1. Ga$_{3}$TeSe$_{2}$ (space group Cm, #8), -1% (001) biaxial strain: PET-OMAD-S+D3(BJ) (machine-learned potential) volume 24 Å³/atom
2. BaRh2Ge4S6 (space group Pbca): r2SCAN rms displacement of Ge along the a axis at 298 K 0.077 Å, r.m.s. amplitude of vibration of germanium parallel to the b axis at 298 K 0.072 Å, u$_{rms}$,∥c(Ge, 298 K) 0.076 Å, rms displacement of S along the a axis at 298 K 0.085 Å, r.m.s. amplitude of vibration of sulfur parallel to the b axis at 298 K 0.074 Å, u$_{rms}$,∥c(S, 298 K) 0.087 Å
3. ScGaAl$_{2}$N$_{4}$ (space group P2/m, #10): MACE-MPA-0+D3(BJ) (machine-learned potential) lowest optical phonon frequency at Γ (imaginary shown as negative) 132.4 cm⁻¹
4. KHgF$_{3}$ (space group Pm$\bar{3}$m, #221): r2SCAN with spin–orbit coupling (remark: The undoped crystal's own electrons and holes change the coefficient by 10 μV/K or more up to 10¹⁸ per cm³ at 900 K, and the second set's often at heavier doping and lower temperature too. Those values hang on the gap, and on giving electrons and holes the same relaxation time. r2SCAN usually makes a gap too narrow. HSE06 gives these bands a gap of 2.16 eV) S$_{undoped}$(600 K) -255 μV K⁻¹, S$_{undoped}$(900 K) -161 μV K⁻¹